Computed values

At the r²SCAN level, tetragonal Zn₁₂Ca (#139) shows a CIE L* of 89, an a* (CIELAB colour) of -1, a yellowness (b*) of -1 and a C*_ab of 1.
According to r²SCAN, tetragonal ZnPt₂Nb (#123) has a CIE L* of 81, an a* (CIELAB colour) of -2, a yellowness (b*) of 5 and a C*_ab of 5.
According to r2SCAN+rVV10, monoclinic Bi₅Sc₆Sb (#12) has a CIE L* of 74, an a* (CIELAB colour) of 1, a yellowness (b*) of -1 and a C*_ab of 1.
According to r²SCAN, orthorhombic NiTbGe₃ (#65) has a CIE L* of 79, an a* (CIELAB colour) of 0.00, a yellowness (b*) of 4 and a C*_ab of 4.
At the r²SCAN level, orthorhombic Ti₄ScN₆ (#63) shows a CIE L* of 64, an a* (CIELAB colour) of -2, a yellowness (b*) of -8 and a C*_ab of 8.
At the r²SCAN level, monoclinic Ir₅RhB₄ (#12) shows a CIE L* of 78, an a* (CIELAB colour) of 1, a yellowness (b*) of 8 and a C*_ab of 8.
At the r²SCAN level, monoclinic Ga₂Ca₂Ge (#12) shows a CIE L* of 79, an a* (CIELAB colour) of -2, a yellowness (b*) of 0.00 and a C*_ab of 2.
At the r²SCAN level, NbPt6Sn (P4/mmm) shows a CIE L* of 81, an a* (CIELAB colour) of 0.00, a yellowness (b*) of -2 and a C*_ab of 2.